Cu2Al3 in R-3m; r2SCAN; interband ε2 (3 eV) 17; interband ε2 (5 eV) 5.6
Cs2MgTiS4 in Fddd; r2SCAN+rVV10 shifted to the HSE06 gap; refractive index at 589 nm (along a) 2.16; refractive index at 589 nm (along b) 2.06; refractive index at 589 nm (along c) 2.03
CoPt7 in Fm-3m; LDA; lowest optical phonon at the zone centre (negative if imaginary) 77.55 cm⁻¹
Cu4SnP10 in R3m, point defect Si_P, Wyckoff site 9b, x = 0.17, y = 0.83, z = 0.33, growth conditions minimizing the defect formation energy; r2SCAN with HSE06 band edges; formation energy with Fermi level at valence band top (charge 0) 1.65 eV; formation energy with Fermi level at valence band top (charge -1) 1.67 eV
Ti3NbMn4 in Pmmm; r2SCAN; longest distance from Mn to its first shell of neighbours 2.621 Å
BaLa2In2Se7 in Pbam; B3LYP; calculated band gap 2.01 eV
K2HgTe in Fm-3m; PET-OMat-S (machine-learned potential); lowest optical phonon at the zone centre (negative if imaginary) 36.14 cm⁻¹
ScCrTaO6 in P4_2nm; r2SCAN+U; nearest neighbours (Cr–O) 1.91 Å; nearest neighbours (Ta–O) 1.97 Å; nearest neighbours (Sc–O) 2.06 Å